Computed values

Bi₂LiPd₅ [Pmma] by RPBE (remark: +3.14 eV on another face) => RPBE ΔE_ads(*C) 2.60 eV
D022 NbNi₃, (112)-oriented surface, slab: large by RPBE => RPBE ΔE_ads(*C) 2.38 eV, RPBE ΔE_ads(*O) -0.79 eV, RPBE adsorption energy difference E_ads(C) − E_ads(O) 3.17 eV